DFT results

We ran r2SCAN+rVV10 on CuRh2Se4 (space group Fd-3m) and found that its net spin moment is 0.00 Bohr magnetons per atom.